MnGa2Se4 (space group I-42m) (at 300 K) was studied in r2SCAN, where its lattice contribution to the thermal conductivity along a within one grain of size 100 nm equals 5.8 W/mK, its intragranular κ_lat along the b axis (grain size 100 nm) equals 5.8 W/mK and its c-axis lattice thermal conductivity of a single 100 nm grain equals 2.4 W/mK. Within r2SCAN, orthorhombic AlO(OH) (aluminum oxyhydroxide) (space group Pmn21, #31) (temp. 600 K) is found to have a lattice contribution to the thermal conductivity along a within one grain of size 100 nm of 15 W/mK, an intragranular κ_lat along the b axis (grain size 100 nm) of 8.5 W/mK and a c-axis lattice thermal conductivity of a single 100 nm grain of 9.2 W/mK. Within r2SCAN, monoclinic NaSbS2 (space group C2/c) (at 300 K) is found to have a lattice contribution to the thermal conductivity along a within one grain of size 100 nm of 1.3 W/mK, an intragranular κ_lat along the b axis (grain size 100 nm) of 0.90 W/mK and a c-axis lattice thermal conductivity of a single 100 nm grain of 1.5 W/mK. tetragonal Sr2CoN2 (space group I4/mmm, #139) (temp. 300 K) was studied in r2SCAN, where its lattice contribution to the thermal conductivity along a within one grain of size 100 nm equals 4.9 W/mK, its intragranular κ_lat along the b axis (grain size 100 nm) equals 4.9 W/mK and its c-axis lattice thermal conductivity of a single 100 nm grain equals 7.0 W/mK. RbSr4(BO3)3 (space group Ama2) (at 600 K) was studied in r2SCAN, where its lattice contribution to the thermal conductivity along a within one grain of size 100 nm equals 0.83 W/mK, its intragranular κ_lat along the b axis (grain size 100 nm) equals 0.78 W/mK and its c-axis lattice thermal conductivity of a single 100 nm grain equals 0.98 W/mK. Within r2SCAN, barium chlorovanadate apatite (temp. 300 K) is found to have a lattice contribution to the thermal conductivity along a within one grain of size 100 nm of 0.87 W/mK, an intragranular κ_lat along the b axis (grain size 100 nm) of 0.87 W/mK and a c-axis lattice thermal conductivity of a single 100 nm grain of 1.1 W/mK. Within r2SCAN+U, tetragonal Sr2MnHfO6 (space group I4/m, #87) (temp. 600 K) is found to have a lattice contribution to the thermal conductivity along a within one grain of size 100 nm of 2.2 W/mK, an intragranular κ_lat along the b axis (grain size 100 nm) of 2.2 W/mK and a c-axis lattice thermal conductivity of a single 100 nm grain of 2.4 W/mK. rhombohedral YIn(BO3)2 (space group R-3, #148) (temp. 600 K) was studied in r2SCAN, where its lattice contribution to the thermal conductivity along a within one grain of size 100 nm equals 4.3 W/mK, its intragranular κ_lat along the b axis (grain size 100 nm) equals 4.3 W/mK and its c-axis lattice thermal conductivity of a single 100 nm grain equals 3.3 W/mK. monoclinic K2PaSe3 (space group C2/m, #12) (temp. 600 K) was studied in r2SCAN+rVV10, where its lattice contribution to the thermal conductivity along a within one grain of size 100 nm equals 1.0 W/mK, its intragranular κ_lat along the b axis (grain size 100 nm) equals 0.89 W/mK and its c-axis lattice thermal conductivity of a single 100 nm grain equals 0.61 W/mK. Nb2NiRuSn2 (space group I-42d) (at 600 K) was studied in r2SCAN, where its lattice contribution to the thermal conductivity along a within one grain of size 100 nm equals 4.7 W/mK, its intragranular κ_lat along the b axis (grain size 100 nm) equals 4.7 W/mK and its c-axis lattice thermal conductivity of a single 100 nm grain equals 4.2 W/mK. Within r2SCAN, monoclinic BaAuO2 (space group C2/m, #12) (temp. 600 K) is found to have a lattice contribution to the thermal conductivity along a within one grain of size 100 nm of 2.3 W/mK, an intragranular κ_lat along the b axis (grain size 100 nm) of 1.1 W/mK and a c-axis lattice thermal conductivity of a single 100 nm grain of 1.1 W/mK. Within r2SCAN, triclinic IrP3O9 (space group P-1, #2) (temp. 600 K) is found to have a lattice contribution to the thermal conductivity along a within one grain of size 100 nm of 2.0 W/mK, an intragranular κ_lat along the b axis (grain size 100 nm) of 2.3 W/mK and a c-axis lattice thermal conductivity of a single 100 nm grain of 2.1 W/mK. Within r2SCAN, LaGaIrO6 (space group P-31c) (at 300 K) is found to have a lattice contribution to the thermal conductivity along a within one grain of size 100 nm of 3.0 W/mK, an intragranular κ_lat along the b axis (grain size 100 nm) of 3.0 W/mK and a c-axis lattice thermal conductivity of a single 100 nm grain of 2.5 W/mK. Within r2SCAN+rVV10, beta-beryllium iodide (temp. 600 K) is found to have a lattice contribution to the thermal conductivity along a within one grain of size 100 nm of 0.36 W/mK, an intragranular κ_lat along the b axis (grain size 100 nm) of 0.36 W/mK and a c-axis lattice thermal conductivity of a single 100 nm grain of 0.50 W/mK. AgCrHfS4 (space group Imma) (at 600 K) was studied in r2SCAN, where its lattice contribution to the thermal conductivity along a within one grain of size 100 nm equals 1.4 W/mK, its intragranular κ_lat along the b axis (grain size 100 nm) equals 1.3 W/mK and its c-axis lattice thermal conductivity of a single 100 nm grain equals 0.82 W/mK. Within r2SCAN, tetragonal Zr2Ni2InBi (space group I-42d, #122) (temp. 300 K) is found to have a lattice contribution to the thermal conductivity along a within one grain of size 100 nm of 6.3 W/mK, an intragranular κ_lat along the b axis (grain size 100 nm) of 6.3 W/mK and a c-axis lattice thermal conductivity of a single 100 nm grain of 4.7 W/mK. tetragonal inverse spinel magnesium orthostannate (temp. 300 K) was studied in r2SCAN, where its lattice contribution to the thermal conductivity along a within one grain of size 100 nm equals 6.7 W/mK, its intragranular κ_lat along the b axis (grain size 100 nm) equals 6.7 W/mK and its c-axis lattice thermal conductivity of a single 100 nm grain equals 7.3 W/mK. monoclinic Tb3Si2S8I (space group C2/c, #15) (temp. 300 K) was studied in r2SCAN, where its lattice contribution to the thermal conductivity along a within one grain of size 100 nm equals 0.54 W/mK, its intragranular κ_lat along the b axis (grain size 100 nm) equals 0.68 W/mK and its c-axis lattice thermal conductivity of a single 100 nm grain equals 0.76 W/mK. Within r2SCAN+rVV10, monoclinic NbSe2Br2 (space group C2/m, #12) (temp. 300 K) is found to have a lattice contribution to the thermal conductivity along a within one grain of size 100 nm of 2.6 W/mK, an intragranular κ_lat along the b axis (grain size 100 nm) of 3.8 W/mK and a c-axis lattice thermal conductivity of a single 100 nm grain of 0.75 W/mK. orthorhombic LaInS3 (space group Pnma, #62) (temp. 600 K) was studied in r2SCAN, where its lattice contribution to the thermal conductivity along a within one grain of size 100 nm equals 0.81 W/mK, its intragranular κ_lat along the b axis (grain size 100 nm) equals 1.1 W/mK and its c-axis lattice thermal conductivity of a single 100 nm grain equals 0.88 W/mK. Within r2SCAN, orthorhombic La2(SeO3)3 (lanthanum selenite) (space group Pnma, #62) (temp. 300 K) is found to have a lattice contribution to the thermal conductivity along a within one grain of size 100 nm of 0.98 W/mK, an intragranular κ_lat along the b axis (grain size 100 nm) of 0.81 W/mK and a c-axis lattice thermal conductivity of a single 100 nm grain of 1.1 W/mK. Within r2SCAN, trigonal InAl2F9 (space group P321, #150) (temp. 600 K) is found to have a lattice contribution to the thermal conductivity along a within one grain of size 100 nm of 1.9 W/mK, an intragranular κ_lat along the b axis (grain size 100 nm) of 1.9 W/mK and a c-axis lattice thermal conductivity of a single 100 nm grain of 2.5 W/mK. monoclinic LiBa2Fe2N3 (space group C2/c, #15) (temp. 600 K) was studied in r2SCAN, where its lattice contribution to the thermal conductivity along a within one grain of size 100 nm equals 1.6 W/mK, its intragranular κ_lat along the b axis (grain size 100 nm) equals 1.3 W/mK and its c-axis lattice thermal conductivity of a single 100 nm grain equals 1.4 W/mK. hexagonal Na6MnS4 (space group P63mc, #186) (temp. 300 K) was studied in r2SCAN, where its lattice contribution to the thermal conductivity along a within one grain of size 100 nm equals 1.2 W/mK, its intragranular κ_lat along the b axis (grain size 100 nm) equals 1.2 W/mK and its c-axis lattice thermal conductivity of a single 100 nm grain equals 1.3 W/mK. orthorhombic InSe2O5F (space group C2221, #20) (temp. 300 K) was studied in r2SCAN, where its lattice contribution to the thermal conductivity along a within one grain of size 100 nm equals 1.4 W/mK, its intragranular κ_lat along the b axis (grain size 100 nm) equals 1.1 W/mK and its c-axis lattice thermal conductivity of a single 100 nm grain equals 1.2 W/mK. Within r2SCAN, tetragonal KNaNdNbO5 (space group P4/nmm, #129) (temp. 300 K) is found to have a lattice contribution to the thermal conductivity along a within one grain of size 100 nm of 2.4 W/mK, an intragranular κ_lat along the b axis (grain size 100 nm) of 2.4 W/mK and a c-axis lattice thermal conductivity of a single 100 nm grain of 1.5 W/mK. monoclinic SrHfGeO5 (space group C2/c, #15) (temp. 300 K) was studied in r2SCAN, where its lattice contribution to the thermal conductivity along a within one grain of size 100 nm equals 2.2 W/mK, its intragranular κ_lat along the b axis (grain size 100 nm) equals 1.8 W/mK and its c-axis lattice thermal conductivity of a single 100 nm grain equals 2.1 W/mK. hexagonal Gd3CuSiS7 (space group P63, #173) (temp. 300 K) was studied in r2SCAN, where its lattice contribution to the thermal conductivity along a within one grain of size 100 nm equals 1.3 W/mK, its intragranular κ_lat along the b axis (grain size 100 nm) equals 1.3 W/mK and its c-axis lattice thermal conductivity of a single 100 nm grain equals 1.9 W/mK. Within r2SCAN+rVV10, orthorhombic ZrTe5 (zirconium pentatelluride) (space group Cmcm, #63) (temp. 300 K) is found to have a lattice contribution to the thermal conductivity along a within one grain of size 100 nm of 3.0 W/mK, an intragranular κ_lat along the b axis (grain size 100 nm) of 0.38 W/mK and a c-axis lattice thermal conductivity of a single 100 nm grain of 1.5 W/mK. Within r2SCAN+U, trigonal LaCrSeO6 (space group P-31c, #163) (temp. 300 K) is found to have a lattice contribution to the thermal conductivity along a within one grain of size 100 nm of 6.1 W/mK, an intragranular κ_lat along the b axis (grain size 100 nm) of 6.1 W/mK and a c-axis lattice thermal conductivity of a single 100 nm grain of 4.0 W/mK. TmBi2O4I (space group P4/mmm) (at 600 K) was studied in r2SCAN, where its lattice contribution to the thermal conductivity along a within one grain of size 100 nm equals 3.0 W/mK, its intragranular κ_lat along the b axis (grain size 100 nm) equals 3.0 W/mK and its c-axis lattice thermal conductivity of a single 100 nm grain equals 0.58 W/mK. Ga4TeSe3 (space group P63mc) (at 600 K) was studied in r2SCAN+rVV10, where its lattice contribution to the thermal conductivity along a within one grain of size 100 nm equals 5.3 W/mK, its intragranular κ_lat along the b axis (grain size 100 nm) equals 5.3 W/mK and its c-axis lattice thermal conductivity of a single 100 nm grain equals 0.26 W/mK.